{"compound": "Nb2S", "space_group": "No. 129", "system": "+3% [110] uniaxial strain, lateral dimensions fixed", "method": "PBEsol+DMFT", "electronic heat capacity coefficient γ [mJ/(mol K²)]": 5.769}
{"compound": "tetragonal SrCuO2", "system": "+3.6% [110] uniaxial strain, lateral dimensions fixed", "method": "PBEsol+DMFT", "electronic heat capacity coefficient γ [mJ/(mol K²)]": 2.428}
{"compound": "HfMgTi2P2", "space_group": "No. 107", "method": "PBEsol+DMFT", "electronic heat capacity coefficient γ [mJ/(mol K²)]": 16.668}
{"compound": "TaNi5", "space_group": "No. 2", "method": "PBEsol+DMFT", "electronic heat capacity coefficient γ [mJ/(mol K²)]": 12.198}
{"compound": "Pt3Pd4", "space_group": "R3", "method": "PBEsol+DMFT", "electronic heat capacity coefficient γ [mJ/(mol K²)]": 32.123}
{"compound": "HfNbCN", "space_group": "No. 109", "method": "PBEsol+DMFT", "electronic heat capacity coefficient γ [mJ/(mol K²)]": 2.936}
{"compound": "Ti2VMoN2", "space_group": "Imm2", "system": "-3% uniaxial strain along [001]", "method": "PBEsol+DMFT", "electronic heat capacity coefficient γ [mJ/(mol K²)]": 11.202}
{"compound": "Mg2Ni2Al", "space_group": "No. 71", "system": "+4.5% shear deformation between [001] and [100]", "method": "PBEsol+DMFT", "electronic heat capacity coefficient γ [mJ/(mol K²)]": 6.175}
{"compound": "RuAg2Cu3", "space_group": "No. 156", "system": "(0001) biaxial strain, ε = -1.2%", "method": "PBEsol+DMFT", "electronic heat capacity coefficient γ [mJ/(mol K²)]": 13.350}
{"compound": "HfRhP", "space_group": "No. 62", "system": "(001) biaxial strain, ε = -1.5%", "method": "PBEsol+DMFT", "electronic heat capacity coefficient γ [mJ/(mol K²)]": 0.498}
{"compound": "Ta2Pd", "space_group": "No. 69", "method": "PBEsol+DMFT", "electronic heat capacity coefficient γ [mJ/(mol K²)]": 5.289}
{"compound": "titanium(II) selenide (TiSe)", "space_group": "No. 187", "method": "PBEsol+DMFT", "electronic heat capacity coefficient γ [mJ/(mol K²)]": 1.008}
{"compound": "La2Ir2ZnPd", "space_group": "No. 12", "method": "PBEsol+DMFT", "electronic heat capacity coefficient γ [mJ/(mol K²)]": 5.070}
{"compound": "Ti2Al5", "space_group": "C2/m", "system": "(100) surface, 5.7 Å film", "method": "PBEsol+DMFT", "electronic heat capacity coefficient γ [mJ/(mol K²)]": 24.304}
{"compound": "Ti3Sn", "space_group": "No. 63", "method": "PBEsol+DMFT", "electronic heat capacity coefficient γ [mJ/(mol K²)]": 10.564}
{"compound": "ScPt2Co", "space_group": "No. 123", "method": "PBEsol+DMFT", "electronic heat capacity coefficient γ [mJ/(mol K²)]": 40.72}
{"compound": "MnFeCoNi", "space_group": "No. 119", "method": "PBEsol+DMFT", "electronic heat capacity coefficient γ [mJ/(mol K²)]": 68.56}
{"compound": "Ti3InS6 (11-20)", "space_group": "No. 148", "system": "d_slab = 5.8 Å", "method": "PBEsol+DMFT", "electronic heat capacity coefficient γ [mJ/(mol K²)]": 34.93}
{"compound": "Fe3CoN4", "space_group": "No. 215", "method": "PBEsol+DMFT", "electronic heat capacity coefficient γ [mJ/(mol K²)]": 13.392}
{"compound": "NbPtSi", "space_group": "No. 62", "method": "PBEsol+DMFT", "electronic heat capacity coefficient γ [mJ/(mol K²)]": 4.332}
{"compound": "CrRu3", "space_group": "Pm-3m", "method": "PBEsol+DMFT", "electronic heat capacity coefficient γ [mJ/(mol K²)]": 14.120}
{"compound": "TaFe2Ni2Zn", "space_group": "Imm2", "system": "1 + 1 superlattice", "method": "PBEsol+DMFT", "electronic heat capacity coefficient γ [mJ/(mol K²)]": 29.004}
{"compound": "titanium monosilicide (TiSi)", "space_group": "No. 123", "method": "PBEsol+DMFT", "electronic heat capacity coefficient γ [mJ/(mol K²)]": 2.714}
{"compound": "Cu2CoAl4", "space_group": "No. 123", "method": "PBEsol+DMFT", "electronic heat capacity coefficient γ [mJ/(mol K²)]": 8.946}
{"compound": "IrRh6In", "space_group": "No. 123", "system": "+3% [001] uniaxial strain, lateral dimensions fixed", "method": "PBEsol+DMFT", "electronic heat capacity coefficient γ [mJ/(mol K²)]": 19.856}
{"compound": "Rh2In3", "system": "(0001)-oriented film, about 11 Å thick, with aluminum in place of the outermost indium", "method": "PBEsol+DMFT", "electronic heat capacity coefficient γ [mJ/(mol K²)]": 5.940}
{"compound": "ordered Hf1.5Ti0.5Ir3", "space_group": "No. 38", "method": "PBEsol+DMFT", "electronic heat capacity coefficient γ [mJ/(mol K²)]": 8.735}
{"compound": "TaPd7", "space_group": "No. 225", "method": "PBEsol+DMFT", "electronic heat capacity coefficient γ [mJ/(mol K²)]": 9.448}
{"compound": "V4AlC2P", "space_group": "P-6m2", "method": "PBEsol+DMFT", "electronic heat capacity coefficient γ [mJ/(mol K²)]": 8.208}
{"compound": "Cu2PbS2Te", "space_group": "No. 44", "system": "pressurized to 1.5 GPa", "method": "PBEsol+DMFT", "electronic heat capacity coefficient γ [mJ/(mol K²)]": 11.406}
{"compound": "NbIr3", "space_group": "No. 221", "system": "under uniaxial strain of +2% in the [111] direction", "method": "PBEsol+DMFT", "electronic heat capacity coefficient γ [mJ/(mol K²)]": 3.548}
{"compound": "MoVC2", "space_group": "No. 164", "method": "PBEsol+DMFT", "electronic heat capacity coefficient γ [mJ/(mol K²)]": 9.412}